Calculated properties

compound  symmetry  theory  unit-cell volume [Å³]  number of formula units Z  volume per atom [Å³]
ZnWN2  P63mc  r2SCANh  83.84  2  10.48